Computed values

Compound & Method & Remark & Schottky barrier to the conduction band [eV] & Schottky barrier to the valence band [eV] \\
\hline
P4$_2$/nmc ZrO$_2$(001) covered by P-6m2 WC(10-10) & r2SCAN+rVV10 with HSE06 band edges & this method failed a lab check: a barrier's change between two metals on one substrate & 1.85 & 3.84 \\
I4/mmm PbF$_4$(001) covered by P2$_1$/m HfTe$_3$(001) & r2SCAN+rVV10 with HSE06 band edges & this method failed a lab check: a barrier's change between two metals on one substrate & -0.00273 & 3.76 \\